[DFT-r2SCAN] CaCuAgSn2 [I-4m2, No. 119]: unscreened plasma frequency = 5.64 eV, rms electron group velocity at EF = 9.30 ×10⁵ m/s, interconnect figure of merit ρλ = 14.7 ×10⁻¹⁶ Ω m², smallest principal plasma frequency = 5.12 eV, largest principal plasma frequency = 6.56 eV, product of resistivity and electron mean free path along the most favourable axis = 11.0 ×10⁻¹⁶ Ω m²
[HISS] TiTa7 [P4/mmm, No. 123]: calculated bandgap = 0.0 eV
[DFT-r2SCAN] Ba3Zn2Ge4 [C2/m, No. 12]: reflectivity at 450 nm = 41 %, reflectivity at 550 nm = 44 %, reflectivity at 633 nm = 43 %, reflectivity at 650 nm = 43 %
[r²SCAN+rVV10] AgIn2Te4 [I-4, No. 82]: occupied Te 5s band center relative to the Fermi level = -10.73 eV, n(Te 5p) per atom summed over filled states = 4.3, occupied Te 5p band center relative to the Fermi level = -2.13 eV
[DFT-r2SCAN] CePu4Co3 [P4/mbm, No. 127]: average QTAIM charge of Ce = 0.59 e, average QTAIM charge of Pu = 0.69 e, average QTAIM charge of Co = -1.12 e
[DFT-r2SCAN] SrAg2Au3 [P6/mmm, No. 191]: volume = 21 Å³/atom
[r²SCAN+U+rVV10] Cs3Ag2MnBr9 [P-3m1, No. 164]: Mn–Br nearest-neighbor distance = 2.63 angstrom, Ag–Br nearest-neighbor distance = 2.68 angstrom, Cs–Br nearest-neighbor distance = 3.79 angstrom
[DFT-r2SCAN] tetragonal Mo5Si3 [I4/mcm]: vib. free energy (50 K) = 46 meV atom⁻¹, vib. free energy (100 K) = 44 meV atom⁻¹, vib. free energy (200 K) = 32 meV atom⁻¹, vib. free energy (298 K) = 11 meV atom⁻¹, vib. free energy (600 K) = -94 meV atom⁻¹, vib. free energy (1000 K) = -291 meV atom⁻¹
[DFT-r2SCAN] SrRh6Ge3Si [P-6m2, No. 187]: electric field gradient Vzz at Sr = -1.99 ×10²¹ V/m², asymmetry parameter of the electric field gradient at Sr = 0.00, Sr NQCC (absolute value) = 14.6 MHz, highest zero-field quadrupole resonance frequency of the Sr nuclei = 2.44 MHz, electric field gradient Vzz at Ge = 8.10 ×10²¹ V/m², asymmetry parameter of the electric field gradient at Ge = 0.25
[r²SCAN + spin-orbit coupling] rock-salt SrSe [Fm-3m], electrons: Seebeck coefficient at 600 K and a carrier concentration of 1e+18 cm⁻³ = -581 μV K⁻¹, Seebeck coefficient at 600 K and a carrier concentration of 1e+19 cm⁻³ = -383 μV K⁻¹, Seebeck coefficient at 600 K and a carrier concentration of 1e+20 cm⁻³ = -194 μV K⁻¹, Seebeck coefficient at 600 K and a carrier concentration of 1e+21 cm⁻³ = -59 μV K⁻¹
[DFT-HSE06] C18H12O4S4 [P-1, No. 2]: calculated bandgap = 3.0 eV
[r²SCAN+rVV10 with HSE06 band edges] C16H6O8Pb2 [C2/m, No. 12], chlorine dopant on an oxygen site, 8j site, fractional coordinates 0.2, 0.19, 0.79, in equilibrium with the competing phases the host would decompose into: defect formation energy at the valence band maximum (q = 0) = 2.96 eV, defect formation energy at the valence band maximum (q = -1) = 6.91 eV